First-principles data

Compound & Space group & Functional & Remark & Result \\
\hline
orthorhombic SnGe5Si & P222_1, #17 & DFT (r2SCAN) & - & unit-cell volume 1338 Å³; number of formula units Z 8 \\
orthorhombic Sr2ZrHfO6 & Amm2, #38 & MACE-MPA-0 (machine-learned potential) & - & volume of the unit cell 291.1 Å³; number of formula units Z 2 \\
HfWTi2C4 & R3m & DFT-PBEsol & - & conventional cell volume (hexagonal axes) 252.6 Å³; number of formula units Z 3 \\
tetragonal Ni5Cu4Be3 & P4/mmm, #123 & DFT (r2SCAN) & - & volume of the unit cell (Z = 1) 118.3 Å³ \\
Gd2Hf3 & Cmcm & DFT (r2SCAN) & - & unit cell volume (Z = 4) 534.6 Å³ \\
W4VN5 & P-6m2 & WC & - & conventional cell volume (Z = 1) 98.07 Å³ \\
dolomite-type SrSn(BO3)2 & R-3 & DFT (r2SCAN) & - & unit cell volume (hexagonal axes) 357.6 Å³; number of atoms in the cell 30 \\
orthorhombic HgSnSeTe & Ima2, #46 & DFT-PBE & - & volume of the conventional unit cell (16 atoms) 478.1 Å³ \\
monoclinic In2Ga2S3Te & Cm, #8 & SevenNet-0+D3(BJ) (machine-learned potential) & - & unit cell volume 411.1 Å³; number of formula units Z 2 \\
BaIrP & P213 & r2SCAN+rVV10 & - & cell volume V 271.4 Å³; number of atoms in the cell 12; volume per atom 22.62 Å³ \\
Au3Al & R-3m & hybrid DFT (HSE06) & - & conventional cell volume (hexagonal axes) 206.3 Å³; number of atoms in the cell 12; volume per atom 17.19 Å³ \\
monoclinic SnMoO4F2 & P2_1/m, #11 & r2SCAN+rVV10 & - & volume of the conventional unit cell 198.4 Å³; number of formula units Z 2; volume per atom 12.40 Å³ \\
orthorhombic HfTiC2 & Pmmn, #59 & r2SCAN+SOC & - & volume of the conventional unit cell (8 atoms) 90.74 Å³; volume per atom 11.34 Å³ \\
rhombohedral PbSnAs2 & R3m, #160 & PBE+D3(BJ) & - & unit-cell volume (hexagonal axes, Z = 3) 403.0 Å³ \\
GaAl3O6 & Ia-3 & hybrid DFT (HSE06) & - & cell volume (80 atoms) 722.4 Å³ \\
rhombohedral ThOHBr & R-3m, #166 & r2SCAN+D3(BJ) & - & conventional cell volume (hexagonal axes) 431.0 Å³; number of formula units Z 6 \\
orthorhombic TlHClF & Ima2, #46 & HSE06+D3 & - & unit cell volume (Z = 4) 340.5 Å³ \\
PdCu5 & C2/m & DFT-PBE & - & conventional cell volume 150.7 Å³; number of formula units Z 2 \\
BaS2 & I4/mcm & DFT-PBEsol & - & unit cell volume (12 atoms) 317.6 Å³ \\
Li2OsO4 & P-421m & DFT (r2SCAN) & - & unit-cell volume (Z = 2) 129.2 Å³ \\
monoclinic Ag2YGaGeO6 & C2, #5 & CHGNet 0.3.0 (machine-learned potential) & - & unit cell volume (22 atoms) 325.6 Å³ \\
NaCl-type lanthanum mononitride & - & DFT (r2SCAN) & - & conventional cell volume (Z = 4) 149.3 Å³ \\
tetragonal NbMn2Ga5 & I4/mmm, #139 & DFT (r2SCAN) & - & volume of the conventional unit cell (16 atoms) 235.2 Å³ \\
monoclinic B2SbAs & Pm, #6 & DFT (r2SCAN) & - & unit-cell volume (Z = 3) 191.1 Å³ \\
Al4TiO8 & C2/m & MACE-MPA-0 (machine-learned potential) & - & cell volume (26 atoms) 272.4 Å³ \\
Sn4ZnTe5 & I4/mmm & MACE-MPA-0 (machine-learned potential) & - & unit-cell volume (20 atoms) 623.0 Å³ \\
Li2MnIrO6 & C2 & r2SCAN+U & - & unit cell volume (Z = 2) 209.4 Å³ \\
trigonal GeSi5 & P3m1, #156 & PET-OMat-S (machine-learned potential) & - & volume of the unit cell 125.3 Å³; number of formula units Z 1; volume per atom 20.89 Å³ \\
tetragonal ThIr2Si2 & P4/nmm, #129 & DFT (r2SCAN) & - & unit cell volume (Z = 2) 173.4 Å³; volume per atom 17.34 Å³ \\
tetragonal CaMnPb & P4/nmm, #129 & DFT-PBEsol & not the ground state & conventional cell volume 149.1 Å³; number of atoms in the cell 6 \\
tetragonal LaPt2Si2 & I4/mmm, #139 & hybrid DFT (HSE06) & - & volume of the conventional unit cell 182.0 Å³; number of atoms in the cell 10; volume per atom 18.20 Å³ \\
rhombohedral Sr3Ca3SnS8 & R-3m, #166 & SevenNet-0 (machine-learned potential) & - & unit-cell volume (hexagonal axes, 45 atoms) 1199 Å³; volume per atom 26.64 Å³ \\